We ran r2SCAN on Na3MgHP2O8 in P-1 and found that its elastic tensor component C11 is 133 GPa, its elastic tensor component C12 is 52.3 GPa, its elastic tensor component C13 is 52.7 GPa, its elastic tensor component C22 is 154 GPa, its elastic tensor component C23 is 36.4 GPa and its elastic tensor component C33 is 150 GPa.

When hexagonal barium disilicide in No. 191 (-1% biaxial strain in the (11-20) plane) is calculated with SevenNet-0 (machine-learned potential), the strain energy per atom is 0.605 meV per atom and the ⟨σ∥⟩ (tension positive) is -0.400 GPa.